Simulation summary

r2SCAN+rVV10 gives a film of HfZrO4(110) (P-1) on Ti(10-10) (P63/mmc), which rearranged (remark: this method missed its lab check) an out-of-plane high-frequency dielectric constant of the film of 4.84.

r2SCAN+rVV10 gives a film of Mg(OH)2(0001) (P-3m1) on Ni(111) (Fm-3m) (remark: this method missed its lab check) an out-of-plane high-frequency dielectric constant of the film of 2.55.